{"formula": "monoclinic AlTlS₂", "sg": "C2/c, no. 15", "xc": "r²SCAN+rVV10 shifted to the HSE06 gap", "calculated energy difference ΔE (absorption onset minus band gap) [eV]": 0.63, "lowest photon energy with direct absorption coefficient α_dir ≥ 10 μm⁻¹ [eV]": 3.72, "α at 589 nm (direct transitions only) [per μm]": 0.00, "ideal solar cell efficiency η (thickness L = 0.5 μm, direct absorption) [%]": 2.8}
{"formula": "trigonal Pu₂InK₃O₉", "sg": "P3̄m1, no. 164", "xc": "r²SCAN shifted to the HSE06 gap", "calculated energy difference ΔE (absorption onset minus band gap) [eV]": 0.33, "lowest photon energy with direct absorption coefficient α_dir ≥ 10 μm⁻¹ [eV]": 2.77, "α at 589 nm (direct transitions only) [per μm]": 0.00, "ideal solar cell efficiency η (thickness L = 0.5 μm, direct absorption) [%]": 7.6}
{"formula": "Li2PmCoH8", "sg": "P-3m1", "xc": "r²SCAN shifted to the HSE06 gap", "remark": "4f levels left out", "calculated energy difference ΔE (absorption onset minus band gap) [eV]": 0.71, "lowest photon energy with direct absorption coefficient α_dir ≥ 10 μm⁻¹ [eV]": 2.90, "α at 589 nm (direct transitions only) [per μm]": 0.00, "ideal solar cell efficiency η (thickness L = 0.5 μm, direct absorption) [%]": 5.2}
{"formula": "monoclinic CuBaSi₂P₃", "sg": "P2₁/m, no. 11", "xc": "r²SCAN shifted to the HSE06 gap", "calculated energy difference ΔE (absorption onset minus band gap) [eV]": 0.95, "lowest photon energy with direct absorption coefficient α_dir ≥ 10 μm⁻¹ [eV]": 2.67, "α at 589 nm (direct transitions only) [per μm]": 1.1, "ideal solar cell efficiency η (thickness L = 0.5 μm, direct absorption) [%]": 9.8}